First-principles data

| Formula | Symmetry | Theory | Total spin moment [μB/formula unit] |
|---|---|---|---|
| Al3CNb3 | Fd-3m | r2SCAN meta-GGA | 0.00 |